HfRuSi (P-62m) | r²SCAN+rVV10 | maximum plasma frequency over all directions: 6.57 eV | range of the plasma energy ħω_p over all directions (highest minus lowest): 4.46 eV
K3Au4Zn5 (P-3m1) | r²SCAN+rVV10 | maximum plasma frequency over all directions: 6.06 eV | range of the plasma energy ħω_p over all directions (highest minus lowest): 4.27 eV
Th₃Pd₄ (R-3) | r²SCAN+rVV10 | maximum plasma frequency over all directions: 3.10 eV | range of the plasma energy ħω_p over all directions (highest minus lowest): 0.77 eV
LaZnSb2 (P4/nmm) | r²SCAN+rVV10 | maximum plasma frequency over all directions: 5.43 eV | range of the plasma energy ħω_p over all directions (highest minus lowest): 3.74 eV
Y₆Ru₂N₃ (P4/mmm) | r²SCAN+rVV10 | maximum plasma frequency over all directions: 4.44 eV | range of the plasma energy ħω_p over all directions (highest minus lowest): 3.24 eV
Cs3Zr4Se8 (R-3m) | r²SCAN+rVV10 | maximum plasma frequency over all directions: 3.58 eV | middle plasma frequency divided by the lowest: 4.5
MoPoTe₂ (Pmm2) | r²SCAN+rVV10 | maximum plasma frequency over all directions: 5.74 eV | average in-plane plasma frequency: 5.24 eV
Re₂Cu₈Al₅ (I4/mmm) | r²SCAN+rVV10 | maximum plasma frequency over all directions: 6.53 eV | range of the plasma energy ħω_p over all directions (highest minus lowest): 4.58 eV
Ba₂RhH₄ (I4/mmm) | r²SCAN+rVV10 | maximum plasma frequency over all directions: 3.15 eV | range of the plasma energy ħω_p over all directions (highest minus lowest): 1.97 eV
LuMgPb (I4/mmm) | r²SCAN+rVV10 | maximum plasma frequency over all directions: 3.49 eV | range of the plasma energy ħω_p over all directions (highest minus lowest): 1.20 eV
PdBi (P6₃/mmc) | r²SCAN+rVV10 | maximum plasma frequency over all directions: 7.37 eV | range of the plasma energy ħω_p over all directions (highest minus lowest): 0.52 eV
W₂Ga₅ (P4/mbm) | r²SCAN+rVV10 | maximum plasma frequency over all directions: 3.83 eV | range of the plasma energy ħω_p over all directions (highest minus lowest): 0.80 eV
HgIn (R-3m) | r²SCAN+rVV10 | maximum plasma frequency over all directions: 9.55 eV | range of the plasma energy ħω_p over all directions (highest minus lowest): 0.42 eV